Simulation summary

compound & functional & remark & valence offset (film less substrate) [eV] & conduction offset (film less substrate) [eV] \\
\hline
rhombohedral RbNdO$_{2}$(0001) with a cubic SrF$_{2}$(111) overlayer & r2SCAN+rVV10 with HSE06 band edges & 4f levels left out & -6.44 & -2.16 \\